PBEsol predicts that CdTe (space group R3m, rhombohedral) has a cell volume V (hexagonal axes, 30 atoms) of 1025 Å³.
r²SCAN+rVV10 gives TlAgCeCl₆ (space group P-31c, trigonal) a volume of the conventional unit cell (18 atoms) of 553.0 Å³.